Computed values

With HSE06+D3, we obtain for Sr2SI2 (space group P-3m1) (remark: without LO-TO splitting) a top zone-centre optical mode of 221 cm-1.

Calculations on L21 GaCu₂Sc with r²SCAN yield a λep⟨(ħω)²⟩ with the r²SCAN functional of 98 meV² and a r2SCAN logarithmically averaged phonon energy ħω_log of 12.2 meV.